r2SCAN run on Cu2Na2TeO6 (space group C2/m, no. 12), calculated at 600 K finished: frequency below which phonons contribute 50% of κL = 73 1/cm, frequency below which phonons contribute 90% of κL = 222 1/cm
r²SCAN+rVV10 shifted to the HSE06 gap run on InBiPbCl6 (space group P-31c, no. 163) finished: threshold energy for direct absorption of 1 per micrometer = 2.97 eV, calculated offset of the absorption onset above the band gap = 0.08 eV, threshold energy for direct absorption of 10 per micrometer = 3.62 eV, α_dir(589 nm) = 0.00 per μm, theoretical maximum power conversion efficiency of a 0.5 μm thick solar cell from direct absorption = 4.7 %
HSE06 run on ZnMg2Te3 (space group Cc, no. 9), temperature: 300 finished: c-axis κl at T = 300 K obtained by solving the BTE at the HSE06 level = 11.13 W m⁻¹ K⁻¹
r2SCAN run on CuNb2Ti (space group P4mm, no. 99) finished: N(E) within ~0.2 eV of EF = 0.896 states/eV per atom, Fermi velocity averaged over the Fermi surface = 3.569 10⁵ m/s
HSE06 run on MoU3Tl2O12 (space group C2/m, no. 12) finished: calculated lowest direct bandgap = 1.33 eV
r²SCAN+rVV10 run on C18H20CuN6O10 (space group P-1) finished: average Bader charge of Cu = 1.21 e, average Bader charge of C = 0.89 e, average Bader charge of O = -1.23 e, average Bader charge of N = -1.28 e, average Bader charge of H = 0.14 e
r2SCAN run on WYN3 (space group R3c, no. 161) finished: hole Fröhlich parameter αh = 1.20, polaron binding energy for holes = 90 meV, mean LO phonon frequency ωLO = 74 meV
LDA run on PdW3 (space group Pm-3n, no. 223) finished: N(E) within ~0.2 eV of EF = 0.930 states/eV per atom